Calculated properties

We ran DFT-PBEsol on Mn2FeCo (P4/mmm) and found that its unit-cell volume (4 atoms) is 43.45 Å³ and its volume per atom is 10.86 Å³.